{"formula": "rhombohedral AlLaO3", "sg": "R-3c, No. 167", "case": "Ca at the La position next to a vacant La site", "xc": "DFT-r2SCAN", "remark": "Ca_La–v_La(-4) may not be converged", "binding energy (positive if they attract) (Ca_La(-1) + v_La(-3) → Ca_La–v_La(-4)) [eV]": -0.43}
{"formula": "SrCa2BiP", "sg": "P4/mmm", "xc": "r2SCAN+rVV10", "energy above hull [meV/atom]": 103, "cohesive energy [eV/atom]": 3.62, "density [g/cm³]": 4.06, "formation energy with spin-orbit coupling [eV/atom]": -1.110}
{"formula": "phenanthrene (C14H10)", "xc": "r2SCAN+rVV10", "theoretical least direct gap [eV]": 2.96}
{"formula": "tetragonal Au2YGe2", "sg": "I4/mmm, No. 139", "xc": "DFT-PBEsol", "lowest optical phonon at the zone centre (negative if imaginary) [cm⁻¹]": 21.40}
{"formula": "rhombohedral Ir3NiCa2", "sg": "R-3m, No. 166", "xc": "DFT-r2SCAN", "interband ε2 (3 eV)": 11, "interband ε2 (5 eV)": 5.5}
{"formula": "Cu2FeZr3S8", "sg": "R-3m", "xc": "DFT-r2SCAN", "energy of formation [eV/atom]": -1.30}
{"formula": "MnPd4H", "sg": "Cmmm", "case": "u: 5.1, double counting: fixed, bands: r2scan, kelvin: 600", "xc": "r2SCAN+DMFT at 600 K with U = 5.1 eV and a fixed double counting", "magnetic ions' share of the states at the poorer edge of the gap by DMFT, taken as 0 if there is no gap or a wide band sets it [%]": 0.00}
{"formula": "monoclinic VMn2O5", "sg": "C2/c, No. 15", "xc": "r2SCAN+U", "remark": "without LO-TO splitting", "top optical phonon [cm-1]": 882}
{"formula": "orthorhombic IrErSi", "sg": "Pnma, No. 62", "xc": "DFT-r2SCAN", "states at the Fermi level [per eV per atom]": 0.31}
{"formula": "Zr2GeN", "sg": "P63/mmc", "xc": "DFT-r2SCAN", "shear modulus [GPa]": 81, "Young's modulus [GPa]": 209}
{"formula": "monoclinic Mn5Co2Sr9O21", "sg": "C2/c, No. 15", "xc": "r2SCAN+U", "energy above hull [meV/atom]": 2, "density [g/cm³]": 5.27}
{"formula": "monoclinic PtTeSe4", "sg": "C2/m, No. 12", "xc": "r2SCAN+rVV10", "theoretical least direct gap [eV]": 0.38, "theoretical band gap with spin-orbit coupling [eV]": 0.13}
{"formula": "SmBe2ScS5", "sg": "Pnma", "xc": "r2SCAN+rVV10", "density [g/cm³]": 3.78, "energy above competing phases [meV/atom]": 72}
{"formula": "orthorhombic Pt3NbTa2", "sg": "Pmma, No. 51", "xc": "DFT-r2SCAN", "energy of formation [eV/atom]": -0.70}
{"formula": "orthorhombic Au4NaKRb2Se2S2", "sg": "Imm2, No. 44", "xc": "rSCAN", "remark": "doubtful: it includes the strain energy of another functional's geometry", "energy of formation [eV/atom]": -0.78}
{"formula": "orthorhombic K3AsS4", "sg": "Pnma, No. 62", "case": "start: r²SCAN", "xc": "G0W0 from r2SCAN", "least direct gap by G0W0 from r2SCAN [eV]": 4.40, "excess of the least direct gap over the band gap by G0W0 from r2SCAN [eV]": 0.00}
{"formula": "tetragonal PtS", "sg": "P42/mmc, No. 131", "xc": "r2SCANh", "theoretical least direct gap [eV]": 1.57, "density [g/cm³]": 10.16, "energy above competing phases [meV/atom]": -167, "experiment": "optical gap 0.8 eV (300 K, direct), density 10.04 g/cm³ (298 K)"}
{"formula": "orthorhombic Ca2Si", "sg": "Pnma, No. 62", "case": "N at the Si position, Δμ at the growth limit of lowest defect ΔH_f", "xc": "r2SCAN with HSE06 band edges", "formation energy with Fermi level at valence band top (charge +1) [eV]": 1.11, "formation energy with Fermi level at valence band top (charge 0) [eV]": 1.29, "formation energy with Fermi level at valence band top (charge -2) [eV]": 3.52}
{"formula": "orthorhombic Au2RuLa3", "sg": "Cmmm, No. 65", "xc": "DFT-r2SCAN", "resistivity times mean free path along worst axis [×10⁻¹⁶ Ω m²]": 18.4}
{"formula": "tetragonal AuRuTa", "sg": "I4mm, No. 107", "xc": "DFT-r2SCAN", "energy of formation [eV/atom]": -0.22}
{"formula": "monoclinic HgBF4", "sg": "C2/m, No. 12", "xc": "r2SCAN+rVV10 shifted to the HSE06 gap", "refractive index at 589 nm (along b)": 1.59, "refractive index at 589 nm (at 4° from a)": 1.59, "refractive index at 589 nm (nearly perpendicular to the ab plane)": 1.86}
{"formula": "tetragonal AlNi6Ge", "sg": "P4/mmm, No. 123", "case": "double counting: following, bands: r2scan, kelvin: 600", "xc": "r2SCAN+DMFT at 600 K", "magnetic ions' share of the states at the poorer edge of the gap by DMFT, taken as 0 if there is no gap or a wide band sets it [%]": 0.00}
{"formula": "monoclinic VNiSe4", "sg": "P2/m, No. 10", "xc": "r2SCAN + spin-orbit coupling", "magnetic anisotropy energy [meV per magnetic atom]": 0.097, "spin magnetisation [T]": 0.13}
{"formula": "trigonal PaTlTeO6", "sg": "P-31c, No. 163", "xc": "DFT-HSE06", "theoretical band gap [eV]": 3.41}